First-principles data

Pnma SrRuO3(010) on Amm2 BaTiO3(100) was studied in r2SCAN+rVV10, where its shortest nearest-neighbour distance across the interface equals 1.91 Å and its interface dipole Δ equals -2.86 eV.

Within r2SCAN+rVV10, monoclinic C14H8N2O4 in Pc, monoclinic is found to have a 46 component of the elastic stiffness tensor in Voigt notation of -0.9 GPa.

Within DFT-r2SCAN, a (0001)-oriented surface of rhombohedral NiTi3S6 in R-3, rhombohedral (half a layer of Ni termination above 3 S) is found to have an E_vac − EF of 5.00 eV.

Within r2SCAN+rVV10 with HSE06 band edges, I4/mmm Bi2O2Se(112) on Pmc21 AlInN2(110) [wurtzite (10-10)] is found to have a valence-band offset (Bi2O2Se minus AlInN2) of 0.33 eV.

Within r2SCAN with HSE06 band edges, substitutional Fe on the Ca site in trigonal Sr2CaO3 in P-3m1, trigonal (growth conditions giving the lowest defect formation energy) is found to have an E_form at the VBM (q = +2) of -1.84 eV, an E_form at the VBM (q = +1) of -0.95 eV, an E_form at the VBM (q = 0) of 1.66 eV and an E_form at the VBM (q = -1) of 5.86 eV.

monoclinic CaP5 in P21/m, monoclinic was studied in DFT-r2SCAN, where its 44 component of the elastic stiffness tensor in Voigt notation equals 28.9 GPa, its 55 component of the elastic stiffness tensor in Voigt notation equals 27.1 GPa, its 66 component of the elastic stiffness tensor in Voigt notation equals 28.4 GPa, its 15 component of the elastic stiffness tensor in Voigt notation equals -11.0 GPa, its 25 component of the elastic stiffness tensor in Voigt notation equals -5.5 GPa and its 35 component of the elastic stiffness tensor in Voigt notation equals -16.3 GPa.

Substitutional Ru on the Si site in a-Si2N2O was studied in DFT-HSE06 (remark: this method failed its lab check in oxides; a learned potential made the glass; often metastable), where its σ of ε(+2/+1) − E_VBM over sites equals 0.40 eV.

Within DFT (LDA), the neutral In vacancy in trigonal InAl5PAs5 in P3m1, trigonal (48 atoms per supercell) is found to have a total spin magnetic moment of the cell of 0.916 μ_B and a largest on-site spin moment of 0.199 μ_B.

Within r2SCAN on a learned potential's paths, Y vacancy migration in orthorhombic YAlO3 (ion charge: 3, path: the easiest) is found to have an E_mig of 4.12 eV.

LiSr2PtO6 in P21/c was studied in DFT-r2SCAN, where its size of the spin moment per platinum atom with spin-orbit interaction included equals 0.71 μ_B and its size of the spin moment per oxygen atom with spin-orbit interaction included equals 0.20 μ_B.

Within r2SCAN with the coupling to phonons, tetragonal Nb2Si in I4/mcm, tetragonal is found to have a Sommerfeld coefficient γ (r2SCAN, SOC-corrected where applicable) of 5.74 mJ/(mol K²).

monoclinic Y3Cu4Al2 in C2/m, monoclinic was studied in DFT-r2SCAN, where its nearest-neighbour Cu–Al distance equals 2.49 Å and its nearest-neighbour Y–Cu distance equals 2.81 Å.

orthorhombic CsAg2TaS4 in Ama2, orthorhombic was studied in r2SCAN+rVV10, where its electron effective mass along c equals 1.8 m₀, its b-axis electron effective mass equals 2.1 m₀ and its me*[100] equals 3.4 m₀.

B4NP2As in Pmm2 was studied in PET-OMAD-S (machine-learned potential), where its lowest zone-center optical phonon frequency (negative if imaginary) equals 136.2 cm^-1.

hexagonal BaInSn in P-6m2, hexagonal was studied in DFT-r2SCAN, where its Drude plasma frequency equals 3.80 eV, its r.m.s. Fermi speed equals 6.33 ×10⁵ m/s, its ρ0λ product equals 22.5 ×10⁻¹⁶ Ω m², its ωp,min equals 2.48 eV, its ħω_p (max) equals 4.31 eV and its electrical resistivity times electron mean free path (ρ·λ) for transport along the best axis equals 18.2 ×10⁻¹⁶ Ω m².

Within the study of doping limits (r2SCAN, against HSE06's band edges), Nd3AgSiS7 in P63 is found to have an upper limit of the Fermi level under n-type doping, measured down from the CBM of 0.91 eV.